| Compound | Space group | System | Method | Result |
|---|---|---|---|---|
| scheelite NbYO4 | - | F_O | HSE06 | E(0/+) - E_VBM 3.98 eV; E_CBM - E(0/+) 1.48 eV |
| B0.933Ga0.067P | #186 | random substitutional alloy | r2SCAN | atomic volume 12.2 Å^3/atom |
| Mg9LaCa2 | #166 | - | r2SCAN | energy width ΔE of the hyperbolic window 0.00 eV; average interband ε₂ between 800 and 2500 nm 49 |
| RuK2F8 | #12 | - | r2SCAN | closest Ru–F contact distance 1.86 Å; distance between nearest fluorine atoms 1.98 Å; closest K–F contact distance 2.60 Å |